Computed values

We ran r²SCAN+rVV10 on tetragonal CsAgCl2 and found that its net magnetic moment is 0.00 μB per formula unit. We ran r²SCAN+U on CrAs2O7 [P21/c] and found that its net magnetic moment is 2.0 μB per formula unit.